(11-20) ordered Sr0.2Ca0.8S surface (#166), slab thickness = 8.1 Å; DFT (PBEsol); surface energy per unit area 0.94 J/m2
cotunnite-type TaON; HSE06 hybrid DFT; ΔEf -1.76 eV per atom
Ca2Zr5O12 (#1); DFT (PBE); ΔEf -3.35 eV per atom
(11-20) wurtzite AlP surface, slab thickness = 5.8 Å; DFT (PBEsol); surface energy per unit area 0.97 J/m2
TiVSn (#107); r2SCAN meta-GGA; calculated bandgap energy 0.00 eV
W2NbCN2 (#156); DFT (PBEsol) (remark: without LO-TO splitting); ω_max(Γ) 702 cm-1
RhIr (#166); r2SCAN meta-GGA; ΔEf -0.03 eV per atom
CuAgIn2Te4 (I-4); PET-OMAD-S (machine-learned potential); bulk modulus B 46 GPa
Sr3Sc3(BO3)5 (#146); DD-r²SCANH with spin-orbit coupling; smallest vertical gap relative to the band gap Eg, both from DD-r2SCANH 0.07 eV
TaTiW2 (#123); MACE-MPA-0 (machine-learned potential); lowest optical phonon frequency at Γ (imaginary shown as negative) 105.9 cm-1
SnSi2Ge3 (#9); revPBE; hole effective mass (harmonic mean over directions) 0.067 m₀; energy relative to the ordered Imm2 structure -2.742 meV per atom
MoCuSi2 (#129); r2SCAN meta-GGA; magnetic moment 0.00 μB/atom
LiBeSb (#129); PET-OMat-S (machine-learned potential); bulk modulus B 38 GPa
KMo2F6 (#119); r²SCAN+U; maximum atomic magnetic moment μ_max 2.28 μB; magnetization 0.07 T; lowest energy among non-FM spin configurations, referenced to FM -36 meV per magnetic atom
ZnBeB2O5 (P21/c); r2SCAN meta-GGA; cell volume per atom 9.9 Å3/atom
CsMnBrCl3 (R3); r²SCAN+U+rVV10; cell volume per atom 30.5 Å3/atom